Calculated properties

DFT (LDA) predicts that C15 HfNi2 has a conventional cell volume of 307.6 Å³ and a number of atoms in the cell of 24.
DFT-PBEsol predicts that NbFeSb [F-43m] has a volume of the unit cell (12 atoms) of 204.1 Å³.
DFT-PBEsol predicts that Lu6In2O [Fm-3m] has a volume of the unit cell of 805.0 Å³ and a number of atoms in the cell of 36.
AM05+U gives Hf3O8Ti [Cmmm] a volume of the conventional unit cell of 246.3 Å³ and a number of atoms in the cell of 24.